First-principles data

Formula, Symmetry, Theory, Remark, Result
Sr2Mg2SiGe, "Pmc21, No. 26", mBJ, -, orientationally averaged effective hole mass (harmonic average) 0.292 mₑ
yttrium scandium silver selenide (Y2Sc3AgSe8), "R3m, No. 160", DFT (PBEsol), -, orientationally averaged effective hole mass (harmonic average) 0.641 mₑ; shear modulus (VRH average) 12.95 GPa; E_Hill 36.27 GPa; elastic tensor component C11 78.98 GPa; elastic tensor component C12 48.03 GPa
potassium gold chloride (KAuCl2), "C2/m, No. 12", DFT (LDA), doubtful, orientationally averaged effective hole mass (harmonic average) 1.864 mₑ
magnesium manganese oxide (MgMn2O8), "P-3m1, No. 164", HSEsol, doubtful, orientationally averaged effective hole mass (harmonic average) 2.834 mₑ